Compound  Space group  Method  Unit cell volume [Å³]  Number of atoms in the cell  Volume per atom [Å³]
Ag4Au4Ge  #139  DFT-r2SCAN  313.7  18  17.43